| formula | space group | theory | phonon energy at 50% accumulation of the 77 K electrical resistivity [meV] |
|---|---|---|---|
| trigonal Nb2CTeS | P3m1 | PBEsol + SOC | 19 |
| cubic Au4Al | P213 | DFT-r2SCAN | 5.5 |
| orthorhombic Zr3SiC | Cmcm | DFT-r2SCAN | 19 |
| rhombohedral Sc3Rh4In | R-3m | DFT-r2SCAN | 16 |
| HoZn | Pm-3m | DFT-r2SCAN | 11 |
| rhombohedral Y2Ga2Te | R-3m | PBEsol + SOC | 15 |